* MoTaC (#129), (0 0 1) face, top layer TaC, then Mo: r²SCAN tensile surface stress averaged over directions 7.1 N/m
* sulfur(VI) oxide (SO3) (#14), (1 0 0) face, top layer a half layer of O, then a half layer of S, a half layer of O, a half layer of S, a half layer of O and 2 O: r2SCAN+rVV10 tensile surface stress averaged over directions 0.0 N/m
* calcium iridate (CaIrO3) (#182), (11-20) face, top layer O, then 2 O: r²SCAN tensile surface stress averaged over directions -0.8 N/m
* Zn3Ce (#62), (1 0 0) face, top layer Zn, then Zn and CeZn: r²SCAN tensile surface stress averaged over directions 0.7 N/m
* CuZrGe2 (#129), (1 1 2) face, top layer Ge, then Zr2Cu2Ge2: r²SCAN tensile surface stress averaged over directions 1.8 N/m
* PtY2S (#63), (0 0 1) face, top layer PtY2S, then PtY2S: r²SCAN tensile surface stress averaged over directions 1.8 N/m
* DyTlTe2 (#166), (10-14) face, top layer Te, then TlDy: r2SCAN+rVV10 (remark: 4f levels left out) tensile surface stress averaged over directions 0.3 N/m
* PdRhNb6 (#200), (1 1 0) face, top layer a half layer of Nb, then 2 Nb and RhPd: r²SCAN tensile surface stress averaged over directions 1.9 N/m
* V4SrO8 (#12), (1 1 -2) face, top layer 2 O, then 2 V: r²SCAN tensile surface stress averaged over directions 0.6 N/m
* Ca4MgAu (F-43m), (100) surface, ending in half a plane of Ca over Ca: r²SCAN tensile surface stress averaged over directions 0.5 N/m
* BaGe5 (#74), (1 0 0) face, top layer BaGe5, then BaGe5: r²SCAN tensile surface stress averaged over directions -0.1 N/m
* Al4Pt4Ba3 (#63), (0 0 1) face, top layer a half layer of Ba, then Pt: r²SCAN tensile surface stress averaged over directions -0.1 N/m
* InZr3C (#63), (0 1 1) face, top layer Zr, then Zr and Zr: r²SCAN tensile surface stress averaged over directions 1.3 N/m
* Zn2Lu (#74), (1 0 1) face, top layer 2 Zn, then Lu: r²SCAN tensile surface stress averaged over directions 1.1 N/m
* La4PTe2S (P2/m), (111) surface, ending in 2 La over PTe2S: r2SCAN+rVV10 tensile surface stress averaged over directions 1.0 N/m
* SnBa2 (#62), (1 0 0) face, top layer Ba, then Ba and 2 Sn: r²SCAN tensile surface stress averaged over directions 0.9 N/m
* CrB-type PdZr, (0 0 1) face, top layer PdZr, then PdZr: r²SCAN tensile surface stress averaged over directions 1.9 N/m
* ScYN2 (#123), (1 0 0) face, top layer a half layer of YN, then ScN: r²SCAN tensile surface stress averaged over directions 0.6 N/m
* MoLa2CaO6 (#14), (0 1 0) face, top layer O, then O and LaO: r2SCAN+U tensile surface stress averaged over directions 0.4 N/m
* VPt (P4/mmm), (001) surface, ending in half a plane of Pt over V: r²SCAN tensile surface stress averaged over directions 1.4 N/m
* In2AuPdBa (#129), (1 0 1) face, top layer Ba, then PdIn: r²SCAN tensile surface stress averaged over directions 0.6 N/m
* CdEu2As2 (#36), (0 1 0) face, top layer Eu, then As: r2SCAN+rVV10 tensile surface stress averaged over directions 0.0 N/m
* Pr3NS3 (#62), (1 0 0) face, top layer S, then Pr: r²SCAN (remark: 4f levels left out) tensile surface stress averaged over directions 1.0 N/m
* cubic vanadium(III) nitride, (3 1 1) face, top layer a half layer of N, then V: r²SCAN tensile surface stress averaged over directions 1.4 N/m